Calculated properties

According to r2SCAN meta-GGA, HfZrPd in P4/nmm, no. 129 has a bulk modulus K of 137 GPa.